Calculated properties

Compound; expt.; Method; Remark; Result
Pnnm platinum dioxide (110) on a P2_1/c Ag2SiS3 (001) substrate; -; r²SCAN+rVV10 with HSE06 band edges; -; "valence offset (film less substrate) -0.49 eV; conduction offset (film less substrate) -0.88 eV"
R-3 Y6WO12(01-12) on I41/amd ScVO4(110); -; r²SCAN+rVV10 with HSE06 band edges; -; "valence offset (film less substrate) 1.24 eV; conduction offset (film less substrate) 1.52 eV"
I-42d magnesium germanium arsenide (001) on a F-43m copper(I) iodide (100) substrate; -; r²SCAN+rVV10 with dielectric-dependent hybrid r²SCAN band edges; not checked against measurements; "valence offset (film less substrate) -0.36 eV; conduction offset (film less substrate) -1.61 eV"
F-43m AlP(110) on P-3m1 CaMg2As2(0001); -; r²SCAN+rVV10 with HSE06 band edges; -; "valence offset (film less substrate) -0.602 eV; conduction offset (film less substrate) -0.179 eV"
P6_3mc indium nitride (10-10) on a Pmc2_1 InGaN2 (100) [wurtzite (11-20)] substrate, coincidence cell 3; -; r²SCAN+rVV10 with HSE06 band edges; -; "valence offset (film less substrate) -0.177 eV; conduction offset (film less substrate) -1.09 eV"
Fd-3m carbon (100) on a P4_2/nmc hafnium oxide (001) substrate; "C on HfO2: Schottky barrier for electrons = 2.05 eV (graphene contact); the interface of C with HfO2: valence band offset = 2.6 eV (C's edge is the higher, 120 C ALD film on H-terminated diamond)"; r²SCAN+rVV10 with HSE06 band edges; -; "valence offset (film less substrate) 3.77 eV; conduction offset (film less substrate) 2.77 eV"
P-4m2 AlInAs2(100) [zincblende (110)] on I-42d AgInSe2(110); -; r²SCAN+rVV10; not checked against measurements; "valence offset (film less substrate) 0.25 eV; conduction offset (film less substrate) 1.03 eV"
I4/mmm BaO2(001) on P63/mmc MoS2(0001); -; r²SCAN+rVV10 with HSE06 band edges; -; "valence offset (film less substrate) -0.28 eV; conduction offset (film less substrate) 2.13 eV"
I-42d copper gallium diselenide (110) on a R-3m barium orthovanadate (01-12) substrate; -; r²SCAN+rVV10 with HSE06 band edges; -; "valence offset (film less substrate) 3.33 eV; conduction offset (film less substrate) -0.65 eV"
I-42m Zr3GeO8 (001) on a Pnma dicalcium stannide (100) substrate; -; r²SCAN+rVV10 with HSE06 band edges; -; "valence offset (film less substrate) -4.18 eV; conduction offset (film less substrate) 1.16 eV"
R-3c calcium carbonate (10-14) on a Pna2_1 zinc silicon nitride (010) substrate; -; r²SCAN+rVV10 with HSE06 band edges; -; "valence offset (film less substrate) -1.74 eV; conduction offset (film less substrate) 0.51 eV"
C2/m indium disilicate (010) on a Fd-3m silicon (111) substrate, coincidence cell 3; -; r²SCAN+rVV10 with HSE06 band edges; -; "valence offset (film less substrate) -3.63 eV; conduction offset (film less substrate) 0.0340 eV"
P6_3/mmc InGaO3 (0001) on a C2/c niobium pentoxide (100) substrate; -; r²SCAN+rVV10 with HSE06 band edges; -; "valence offset (film less substrate) -0.33 eV; conduction offset (film less substrate) -1.14 eV"
Pnma GeS(001) on P43212 ZnP2(001); -; r²SCAN+rVV10 with HSE06 band edges; -; "valence offset (film less substrate) 0.18 eV; conduction offset (film less substrate) -0.26 eV"
P-3m1 CaMg2Sb2(10-11) on P63/mmc WSe2(0001); -; r²SCAN+rVV10 with HSE06 band edges; -; "valence offset (film less substrate) 1.16 eV; conduction offset (film less substrate) 0.919 eV"
Fm-3m rubidium sulfide (111) on an Amm2 barium titanate (100) substrate; -; r²SCAN+rVV10 with HSE06 band edges; -; "valence offset (film less substrate) 1.49 eV; conduction offset (film less substrate) 0.93 eV"
Pnma germanium selenide (001) on a Fd-3m silicon (110) substrate, coincidence cell 4; -; r²SCAN+rVV10 with HSE06 band edges; -; "valence offset (film less substrate) 0.392 eV; conduction offset (film less substrate) 0.608 eV"
Pm-3m strontium titanate (110) on a Pn-3m SiC2N4 (110) substrate; -; r²SCAN+rVV10 with HSE06 band edges; -; "valence offset (film less substrate) -0.35 eV; conduction offset (film less substrate) -2.57 eV"
I4mm Pb2ZrTiO6(110) [perovskite (100)] on P3121 Te(10-10); -; r²SCAN+rVV10 with HSE06 band edges; -; valence offset (film less substrate) -1.30 eV
F-43m CdSe(110) on I-42d CuAlTe2(110); -; r²SCAN+rVV10; -; valence offset (film less substrate) -1.14 eV
Pm-3m potassium magnesium fluoride (100) on a Cmcm barium zinc oxysulfide (010) substrate; -; r²SCAN+rVV10 with HSE06 band edges; -; "valence offset (film less substrate) -3.32 eV; conduction offset (film less substrate) 3.10 eV"
Fd-3m germanium (111) on a R-3m bismuth selenide (0001) substrate; -; r²SCAN+rVV10 with HSE06 band edges; -; valence offset (film less substrate) 0.70 eV
Pnma antimony trisulfide (101) on a Pm-3m lead titanate (100) substrate, coincidence cell 2; -; r²SCAN+rVV10 with HSE06 band edges; -; "valence offset (film less substrate) 1.39 eV; conduction offset (film less substrate) 0.468 eV"
P-3m1 MgO2H2 (0001) on a P-3m1 magnesium chloride (0001) substrate; -; r²SCAN+rVV10 with HSE06 band edges; -; "valence offset (film less substrate) 3.43 eV; conduction offset (film less substrate) 2.97 eV"
I4/mmm Ba2SnO4(001) on R-3 CaPdF6(11-20); -; r²SCAN+rVV10 with HSE06 band edges; -; "valence offset (film less substrate) 2.73 eV; conduction offset (film less substrate) 2.71 eV"
R-3m barium hexafluorotitanate (11-20) on a Cmcm indium(I) iodide (001) substrate, coincidence cell 3; -; r²SCAN+rVV10 with HSE06 band edges; -; "valence offset (film less substrate) -5.84 eV; conduction offset (film less substrate) -0.619 eV"
F-43m TiCoSb(110) on F-43m CdS(110); -; r²SCAN+rVV10 with HSE06 band edges; -; "valence offset (film less substrate) 1.35 eV; conduction offset (film less substrate) 0.645 eV"
R3m barium titanate (11-20) on a P4_2/mnm tin dioxide (100) substrate; -; r²SCAN+rVV10 with HSE06 band edges; -; "valence offset (film less substrate) 0.46 eV; conduction offset (film less substrate) 1.27 eV"
Fm-3m barium oxide (100) on a Fm-3m potassium selenide (110) substrate, coincidence cell 2; -; r²SCAN+rVV10 with HSE06 band edges; -; "valence offset (film less substrate) -0.113 eV; conduction offset (film less substrate) 0.153 eV"
R-3 Zn2SiO4(21-31) on I-42d SiO2(101); -; r²SCAN+rVV10 with HSE06 band edges; -; "valence offset (film less substrate) 1.30 eV; conduction offset (film less substrate) -1.67 eV"
I-42d copper indium diselenide (101) on an I-42d magnesium germanium arsenide (101) substrate, coincidence cell 2; -; r²SCAN+rVV10 with dielectric-dependent hybrid r²SCAN band edges; this method missed its lab check; "valence offset (film less substrate) -0.40 eV; conduction offset (film less substrate) -1.31 eV"
P-4m2 AlInAs2 (001) [zincblende (100)] on a F-43m gallium phosphide (100) substrate; -; r²SCAN+rVV10 with HSE06 band edges; -; "valence offset (film less substrate) -0.09 eV; conduction offset (film less substrate) -0.90 eV"